Simulation summary

[LDA] MnB2 (space group P6/mmm, hexagonal), +1.2% uniaxial strain along [0001]: DOS within ~0.4 eV of E_F = 0.320 states/eV per atom, largest atomic spin magnetic moment = 1.949 Bohr magnetons, MCA energy (positive for easy-axis anisotropy) = -0.032 meV/atom, MCA energy density (+ easy axis, − easy plane) = -0.712 MJ/m³, orbital moment m_orb of the most strongly magnetic element = 0.006 Bohr magnetons, strain energy = 1.005 meV/atom [experimental value: unstrained MnB2 (P6/mmm): ordered moment = 2.6 μB (for Mn, 77 K)]